Simulation summary

- rhombohedral CuNbO<sub>3</sub> (space group R3c, No. 161): GGA-PBEsol volume of the unit cell (hexagonal axes) 328.0 Å³, number of atoms in the cell 30, volume per atom 10.93 Å³
- monoclinic Gd<sub>2</sub>GeO<sub>5</sub> (space group P2<sub>1</sub>/c, No. 14): r²SCAN volume of the unit cell (32 atoms) 437.1 Å³